Calculated properties

Formula	Space group	Functional	Remark	Result
monoclinic CuPb₄O₄Br	C2/m, monoclinic	r²SCAN+rVV10	-	total spin moment per formula unit 0.00 μB
InSnTe	R-3m	r²SCAN+rVV10	-	total magnetization per formula unit 0.00 μ_B
monoclinic Mn₃K₂F₈	C2/m, monoclinic	r²SCAN+U	-	magnetic moment 15.00 μB per formula unit
tetragonal PdCs₂Br₅	I4/mmm, tetragonal	r²SCAN+rVV10	-	net magnetic moment 0.00 μB per formula unit
Bi4Se5	P21/m	r²SCAN+rVV10	-	magnetic moment per formula unit 0.00 μB
cubic manganese(III) fluoride	Pm-3m, cubic	PBEsol+SOC	-	magnetic moment 4.00 μB per formula unit
tetragonal Be₂NaN₂	I4/mcm, tetragonal	r2SCAN	-	net magnetic moment 1.0 μB per formula unit
orthorhombic Al₆ZnRu₅	Immm, orthorhombic	r2SCAN	-	total spin moment per formula unit 0.00 μB
Cs2FeBr6	Fm-3m	r²SCAN+rVV10	-	net moment 4.00 μB/formula unit
Ca2RhAlO6	C2/m	TPSS	-	total magnetic moment 1.94 μB/formula unit
tetragonal Ga₄Ni₉Mn₃	P4/mmm, tetragonal	r2SCAN	-	net magnetic moment 15.28 μB per formula unit
cubic sodium thioantimonite	P2₁3, cubic	r2SCAN	-	total magnetization 0.00 μB per formula unit
tetragonal CoIr₄Hf₅	P4/mmm, tetragonal	r2SCAN	not the ground state	total spin moment 1.72 μB/formula unit
trigonal Be₃FeMn₂	P-3m1, trigonal	r2SCAN	-	net magnetic moment 7.43 μB per formula unit
Ag2BeSiTe4	I-42m	HSE06	-	total spin moment 0.00 μB/formula unit
Na2PaUS6	P21/c	r2SCAN	-	total spin moment 0.00 μB/formula unit
monoclinic Ti₈Na₃O₁₆	Pm, monoclinic	r2SCAN	the magnetic order is undecided	total magnetization 3.00 μB per formula unit
hexagonal AlMoB₄	P6/mmm, hexagonal	r2SCAN	-	magnetic moment per formula unit 0.00 μB
ScFeC	P42/mmc	r2SCAN	-	magnetic moment 0.00 μB per formula unit
trigonal Cu₂Mg₃Si	P-3m1, trigonal	r2SCAN	-	total spin moment 0.00 μB per formula unit
rhombohedral Bi₄Pb₃Pd₃	R-3, rhombohedral	r²SCAN+rVV10	-	magnetic moment 0.00 μB/formula unit
hexagonal InCu₂AgCo₂	P-6m2, hexagonal	optB88-vdW	another spin order may be lower	magnetic moment 2.71 μB per formula unit
Ta8SbSe	Pmm2	r2SCAN	-	net magnetic moment 0.00 μB/formula unit
orthorhombic UNiCsTe₃	Cmcm, orthorhombic	r²SCAN+rVV10	-	magnetic moment per formula unit 0.00 μB
monoclinic Fe₂AgSbTe₄	C2, monoclinic	HSE06	another spin order may be lower	magnetic moment per formula unit 8.0 μB
hexagonal ScLa₂Cl₉	P6₃, hexagonal	HSE06	-	total magnetic moment 0.00 μB per formula unit
cubic lithium nitride	Pm-3m, cubic	r²SCAN+rVV10	-	total magnetic moment per formula unit 0.00 μB
wolframite-type indium vanadate	-	r²SCAN+rVV10	-	magnetic moment per formula unit 0.00 μB
trigonal MnLi₂O₂	P-3m1, trigonal	r2SCAN	-	magnetic moment 0.00 μB per formula unit
cubic beryllium carbide	Fm-3m, cubic	r²SCAN+rVV10	-	total magnetization per formula unit 0.00 μ_B
Mn4Ga3Al	Pmmm	WC	another spin order may be lower	total magnetic moment 9.41 μB/formula unit
monoclinic MoZnPb₂O₆	Cm, monoclinic	r²SCAN+rVV10	-	magnetic moment 0.00 μB per formula unit